{"formula": "Ag2GaGeSe4", "sg": "I-4, No. 82", "xc": "r2SCAN+rVV10", "permittivity at 633 nm (ε1)": 8.3, "permittivity at 633 nm (ε2)": 2.7}
{"formula": "NiCuAl", "sg": "Cmcm, No. 63", "xc": "r2SCAN", "permittivity at 633 nm (ε1)": -8.3, "permittivity at 633 nm (ε2)": 9.9}